DFT results

[r2SCAN] HfPt5Sb (space group P4/mmm, #123): computed VBM–CBM gap = 0.0 eV
[r2SCAN] (20-3)-oriented Zr4Zn2O surface (space group C2/m, #12): E_surf = 1.7 J/m²